compound & symmetry & method & result \\
\hline
CsRbO2Cl & Cm & SOGGA & volume of the unit cell (10 atoms) 283.8 Å³ \\
cubic GaSb & - & PBE & cell volume V (8 atoms) 240.3 Å³ \\